formula; space group; theory; remark; heat of formation [eV/atom]; expt.
Be3PtTe4; P4_2/mmc, no. 131; r²SCAN+rVV10; -; -0.39; -
Li6FeN4; P4_2/nmc, no. 137; DFT (r2SCAN); -; -0.51; -
SrLaZnTl; P4/nmm, no. 129; DFT (r2SCAN); -; -0.40; -
Sn2CdBi2; I4/mmm, no. 139; DFT (PBEsol); -; 0.14; -
BaAuZn2Si; I4mm, no. 107; AM05; -; -0.41; -
Mn6FeIr; P4/mmm; DFT (r2SCAN); -; -0.16; -
cubic K2ReCl6; -; r²SCAN+rVV10; -; -1.63; formation enthalpy = -1310.4 kJ/mol (298 K)
MgZnPbCrO6; R3; DFT (LDA); doubtful: it includes the strain energy of another functional's geometry; -1.92; -
Ni5Al6; Immm, no. 71; DFT (LDA); doubtful: it includes the strain energy of another functional's geometry; -0.64; -
KI3; Pnma, no. 62; DFT (r2SCAN); -; -0.87; KI3 (phase not stated): formation enthalpy = -78.4 kcal/mol (298 K)
Li4H16As3PC4O12; P1, no. 1; rVV10; doubtful: the cell isn't fully relaxed; -1.06; -
CaLaPt; Cmcm, no. 63; optB86b-vdW; doubtful: it includes the strain energy of another functional's geometry; -0.77; -